First-principles data

## Cs3Tm3PaS8 (cesium thulium protactinium sulfide) [R-3m]
r2SCAN+rVV10 results
absolute local spin moment on Pa with SOC included and 4f moments omitted: 0.88 Bohr magnetons

## TbMn6Sn6 intermetallic [P6/mmm]
r2SCAN results
absolute local spin moment on Tb with SOC included and 4f moments omitted: 0.23 Bohr magnetons
absolute local spin moment on Mn with SOC included and 4f moments omitted: 3.73 Bohr magnetons
net non-4f spin moment including spin–orbit interaction: 20.64 μB per formula unit